{"formula": "Ho₃Mn₃Fe₈B₄", "sg": "No. 191", "case": "double counting: fixed, kelvin: 600", "xc": "r2SCAN+DMFT at 600 K with a fixed double counting, paramagnetic", "remark": "4f levels left out; 4f moments left out", "charge gap of the paramagnetic DMFT solution [eV]": 0.0, "largest screened local moment along one axis from paramagnetic DMFT [μ_B]": 1.63}
{"formula": "VMn₂C", "sg": "No. 62", "case": "double counting: fixed, bands: r2scan, kelvin: 600", "xc": "r2SCAN+DMFT at 600 K with a fixed double counting, paramagnetic", "charge gap of the paramagnetic DMFT solution [eV]": 0.0, "DMFT mass enhancement": 1.44, "linear specific-heat coefficient γ (DMFT, per f.u.) [mJ/(mol K²)]": 10.8, "largest screened local moment along one axis from paramagnetic DMFT [μ_B]": 0.36, "highest DMFT-calculated instantaneous local moment along the quantization axis [μ_B]": 1.99}
{"formula": "Co₃Ge", "sg": "No. 71", "case": "double counting: fixed, bands: r2scan, kelvin: 600", "xc": "r2SCAN+DMFT at 600 K with a fixed double counting, paramagnetic", "charge gap of the paramagnetic DMFT solution [eV]": 0.0, "largest screened local moment along one axis from paramagnetic DMFT [μ_B]": 0.77, "highest DMFT-calculated instantaneous local moment along the quantization axis [μ_B]": 1.54}
{"formula": "NbFe₄Si₂", "sg": "No. 136", "case": "double counting: fixed, bands: r2scan, kelvin: 600", "xc": "r2SCAN+DMFT at 600 K with a fixed double counting, paramagnetic", "charge gap of the paramagnetic DMFT solution [eV]": 0.0, "largest screened local moment along one axis from paramagnetic DMFT [μ_B]": 0.80, "highest DMFT-calculated instantaneous local moment along the quantization axis [μ_B]": 1.88}